* AgCuS6 (C2/m): HSE06+D3(BJ) (remark: doubtful: it includes the strain energy of another functional's geometry) formation energy -0.06 eV per atom
* B2 Ru5 W1 Y2 (P4/mbm, #127): r²SCAN formation energy -0.46 eV per atom
* Cu1 Hf2 P1 (P2_1/m, #11): r²SCAN formation energy -0.86 eV per atom
* C3 Mo1 Nb1 Si1 (P3m1, #156): mBEEF (remark: doubtful: it includes the strain energy of another functional's geometry) formation energy 0.21 eV per atom